First-principles data

Within r2SCAN, GaAlO3 (Pna21) (remark: signs depend on the cell's orientation) is found to have a Pockels coefficient (r51) of -0.58 pm/V, a Pockels coefficient (r23) of 0.40 pm/V, a Pockels coefficient (r33) of -0.28 pm/V, a Pockels coefficient (r42) of -0.11 pm/V and a Pockels coefficient (r13) of -0.01 pm/V.
Ga1 Nb1 O4 (110) (Pnc2) (8.5 Å film) was studied in LDA, where its surface electron affinity equals 5.37 eV.